{"compound": "Y₂IrHg", "space_group": "#225", "method": "GGA-PBE", "density [g/cm³]": 10.45, "energy above competing phases [meV/atom]": 36, "cohesive energy [eV/atom]": 4.59, "states at Fermi level [per eV per atom]": 0.61}
{"compound": "LaMnSi2", "space_group": "Cmcm", "method": "GGA-PBE", "density [g/cm³]": 5.59, "energy above competing phases [meV/atom]": 2, "cohesive energy [eV/atom]": 4.91, "states at Fermi level [per eV per atom]": 0.35}
{"compound": "Rb2GeI2Cl4", "space_group": "I4/mmm", "method": "r2SCAN+rVV10", "density [g/cm³]": 3.77, "cohesive energy [eV/atom]": 2.94}
{"compound": "Cs₂Pd₃Hg₅", "space_group": "#166", "method": "r²SCAN", "density [g/cm³]": 9.03, "energy above competing phases [meV/atom]": -28, "cohesive energy [eV/atom]": 1.88, "states at Fermi level [per eV per atom]": 0.23}
{"compound": "CsBaPaO₄", "space_group": "#107", "method": "GGA-PBEsol", "density [g/cm³]": 6.93}
{"compound": "Cs6Fe2O5", "space_group": "C2/m", "method": "r2SCAN+rVV10", "density [g/cm³]": 5.06, "energy above competing phases [meV/atom]": -6, "cohesive energy [eV/atom]": 3.68}
{"compound": "Sm₂MoSiO₈", "space_group": "#119", "method": "r²SCAN", "density [g/cm³]": 5.46, "energy above competing phases [meV/atom]": 37}
{"compound": "Mg₅CoO₆", "space_group": "#12", "method": "PBE+U", "density [g/cm³]": 3.95}
{"compound": "Rb₂SeF₆", "space_group": "#225", "method": "r²SCAN", "density [g/cm³]": 3.74, "energy above competing phases [meV/atom]": 14, "cohesive energy [eV/atom]": 3.41}
{"compound": "RbAuO₃", "space_group": "#221", "system": "no spin", "method": "r²SCAN", "density [g/cm³]": 7.97, "cohesive energy [eV/atom]": 2.71, "states at Fermi level [per eV per atom]": 1.60}
{"compound": "CaFe₄B₄", "space_group": "#86", "method": "r²SCAN", "density [g/cm³]": 5.35, "energy above competing phases [meV/atom]": 37, "cohesive energy [eV/atom]": 5.31, "states at Fermi level [per eV per atom]": 0.15}
{"compound": "LuBiSe₃", "space_group": "#36", "method": "r2SCAN+rVV10", "density [g/cm³]": 7.41, "cohesive energy [eV/atom]": 4.25}
{"compound": "CaBeSiO₄", "space_group": "#82", "method": "r²SCAN", "density [g/cm³]": 2.82, "energy above competing phases [meV/atom]": 107, "cohesive energy [eV/atom]": 6.22}
{"compound": "K₁₃Fe₄O₁₇", "space_group": "#82", "method": "r2SCAN+U", "density [g/cm³]": 2.56, "energy above competing phases [meV/atom]": 111}
{"compound": "KTiO2F", "space_group": "P4/mmm", "method": "r2SCAN+rVV10", "density [g/cm³]": 3.80, "cohesive energy [eV/atom]": 5.62, "experimental value": "KTiO2F (cubic perovskite, Pm-3m): density = 3.68 g/cm³ (X-ray density)"}
{"compound": "SrBi2O6", "space_group": "P-31m", "method": "rev-vdW-DF2", "density [g/cm³]": 6.84, "energy above competing phases [meV/atom]": 33}